{"formula": "CrGe2", "sg": "P6_222", "case": "(0001) face", "xc": "DFT (r2SCAN)", "γ_surf [J m-2]": 0.8}
{"formula": "Na2ZnSe2", "sg": "Ibam", "case": "(211) face", "xc": "DFT (r2SCAN)", "γ_surf [J m-2]": 0.3}